Calculated properties

r²SCAN+U gives Li2Mn9GeO12 (P3m1) a magnetisation with non-collinear order allowed of 0.00 T and a net moment per magnetic atom from an unconstrained noncollinear calculation of 0.00 Bohr magnetons.
r²SCAN+U predicts that LaCu₃AlTc₃O₁₂ (P2/c) has a magnetisation with non-collinear order allowed of 0.04 T and a net moment per magnetic atom from an unconstrained noncollinear calculation of 0.11 Bohr magnetons.